Simulation summary

LiPdSn (P4/nmm) by r2SCAN+rVV10 => current spin polarisation (positive for majority spin) 0.00 %, RMS Fermi velocity v<sub>F</sub>,rms 6.80 10⁵ m/s, minimum plasma energy ħω_p over all directions 3.29 eV, bulk resistivity times mean free path, ρ<sub>0λ</sub> 11.5 10⁻¹⁶ Ω m², product of bulk resistivity and mean free path along the most favourable axis 9.0 10⁻¹⁶ Ω m², resistivity × electron MFP, worst axis 26.3 10⁻¹⁶ Ω m²
SnNb<sub>2</sub>O<sub>5</sub>F (Pmm2) by r2SCAN => current spin polarisation (positive for majority spin) 0.00 %, minimum plasma energy ħω_p over all directions 2.00 eV, largest principal value of the plasma frequency tensor 3.02 eV, bulk resistivity times mean free path, ρ<sub>0λ</sub> 30.2 10⁻¹⁶ Ω m², product of bulk resistivity and mean free path along the most favourable axis 25.4 10⁻¹⁶ Ω m², resistivity × electron MFP, worst axis 47.8 10⁻¹⁶ Ω m²